First-principles data

ScPtGa intermetallic (space group Pnma) was studied in PBE, where its volume of the conventional unit cell equals 211.2 Å³ and its number of formula units Z equals 4.
CdCuSi3As5 (space group P1) was studied in r²SCAN, where its unit cell volume (Z = 1) equals 218.5 Å³.
Within r²SCAN+rVV10, manganese zirconium tungsten oxide (Mn2ZrWO8) (space group Cmmm) (remark: not the ground state) is found to have a volume of the conventional unit cell of 272.6 Å³ and a number of atoms in the cell of 24.
Cd2ZnSSe2 (space group I-4m2) was studied in Stillinger-Weber (force field), where its unit cell volume equals 300.2 Å³ and its number of atoms in the cell equals 12.
Within r²SCAN, barium gadolinium selenide (BaGd2Se3) (space group P-3m1) (remark: not the ground state) is found to have a cell volume V (6 atoms) of 167.3 Å³.
PtNi2Cu2Al5 (space group P4mm) was studied in r²SCAN, where its volume of the conventional unit cell equals 127.4 Å³ and its number of formula units Z equals 1.
Within revPBE, Pd2In3 intermetallic (space group P-3m1) is found to have a cell volume V of 105.9 Å³, a number of formula units Z of 1 and a volume per atom of 21.17 Å³.
Within PBE, AgBiS2 (space group R-3m) is found to have a conventional cell volume (hexagonal axes, 12 atoms) of 270.7 Å³ and a volume per atom of 22.56 Å³.
sodium niobium vanadium sulfide (Na2NbVS4) (space group P-6m2) was studied in LDA, where its volume of the unit cell (8 atoms) equals 130.7 Å³ and its volume per atom equals 16.34 Å³.
manganese ruthenium platinum nitride (Mn6RuPtN2) (space group P4/mmm) was studied in SevenNet-l3i5 (machine-learned potential), where its unit cell volume equals 116.9 Å³, its number of formula units Z equals 1 and its volume per atom equals 11.69 Å³.
TlYNbO2 (space group P3) was studied in r²SCAN, where its conventional cell volume (Z = 15) equals 1353 Å³.
Tl2CdSnSe4 (space group I-42m) was studied in optB86b-vdW, where its unit cell volume (Z = 2) equals 447.8 Å³.
Within r²SCAN, hafnium ruthenium boride (Hf2RuB2) (space group P4/mbm) is found to have a unit cell volume of 127.4 Å³ and a number of formula units Z of 2.
Rh2YGeSi (space group I4mm) was studied in r²SCAN, where its unit cell volume equals 168.0 Å³ and its number of atoms in the cell equals 10.
cesium beryllium arsenide (CsBe4As3) (space group P4/mmm) was studied in PET-OMAD-S (machine-learned potential), where its volume of the unit cell equals 145.1 Å³ and its number of atoms in the cell equals 8.
Within PET-OMat-S (machine-learned potential), vanadium tungsten antimonide (VWSb2) (space group P-3m1) is found to have a conventional cell volume (4 atoms) of 85.84 Å³.
Within r²SCAN+rVV10, Sc2Mg2Co intermetallic (space group I4/mmm) is found to have a unit cell volume of 200.2 Å³ and a number of atoms in the cell of 10.
Be2ZnHgS4 (space group P-42m) was studied in PET-OMat-S (machine-learned potential), where its unit cell volume equals 148.5 Å³, its number of formula units Z equals 1 and its volume per atom equals 18.56 Å³.
cesium indium tungsten oxide (CsInW2O8) (space group P-3m1) was studied in PBEsol, where its unit cell volume equals 243.2 Å³, its number of atoms in the cell equals 12 and its volume per atom equals 20.27 Å³.
barium silver arsenide (BaAg2As2) (space group I4/mmm) was studied in PBE, where its conventional cell volume (Z = 2) equals 239.8 Å³.
hafnium beryllium antimonide (Hf6BeSb2) (space group P-62m) was studied in PBEsol, where its unit-cell volume equals 179.0 Å³ and its number of atoms in the cell equals 9.
Within PET-MAD-S 1.6 (machine-learned potential), Sn2In2IBr5 (space group Cm) is found to have a conventional cell volume of 748.1 Å³, a number of atoms in the cell of 20 and a volume per atom of 37.40 Å³.
Within HISS, indium iron gallium fluoride (InFeGaF6) (space group C2) is found to have a unit cell volume of 300.7 Å³, a number of formula units Z of 2 and a volume per atom of 16.71 Å³.
Within r²SCAN+U, V2BaO5F (space group P1) is found to have a volume of the conventional unit cell (Z = 1) of 139.0 Å³.
CaTiV2O8 (space group P21/m) was studied in r²SCAN, where its unit cell volume equals 300.5 Å³, its number of atoms in the cell equals 24 and its volume per atom equals 12.52 Å³.
Within r²SCAN, WCs2SiN4 (space group F-43m) is found to have a unit cell volume (32 atoms) of 569.6 Å³.
GeBi2S2Te2 (space group I-4m2) was studied in LDA, where its conventional cell volume (Z = 2) equals 400.8 Å³.
Within r²SCAN, Bi2LuO4Br (space group P4/mmm) is found to have a unit cell volume (8 atoms) of 136.8 Å³.
strontium cadmium tantalum oxide (Sr3CdTa8O24) (space group Pm) was studied in HSE06, where its unit cell volume equals 468.7 Å³, its number of atoms in the cell equals 36 and its volume per atom equals 13.02 Å³.
Cs2Br2Cl3F (space group P3m1) was studied in PBEsol, where its unit cell volume (8 atoms) equals 350.4 Å³ and its volume per atom equals 43.80 Å³.
Within r²SCAN, Mg14Ag13 intermetallic (space group Pm-3m) is found to have a unit cell volume (54 atoms) of 980.6 Å³.
B27 titanium monosilicide was studied in LDA, where its volume of the conventional unit cell (8 atoms) equals 113.5 Å³.